When Li2La2Rh4B (I4/mmm, tetragonal) is calculated with r2SCAN, the mean Bader basin volume (Li) is 3.4 Å³, the mean Bader basin volume (La) is 20.2 Å³, the mean Bader basin volume (Rh) is 22.9 Å³ and the mean Bader basin volume (B) is 10.2 Å³.
We ran PET-MAD-S 1.6+D3(BJ) (machine-learned potential) on BiSb3Se6 (Pm, monoclinic) and found that its bulk modulus is 35 GPa.
When MnIr7 (Fm-3m, cubic) is calculated with r2SCAN, the plasma frequency is 6.91 eV, the rms Fermi velocity is 5.77 ×10⁵ m/s and the resistivity times mean free path is 6.53 ×10⁻¹⁶ Ω m².
We ran r2SCAN on La4Rh3 deposited on In2AsP(110) and found that its interface energy is -1.64 J/m².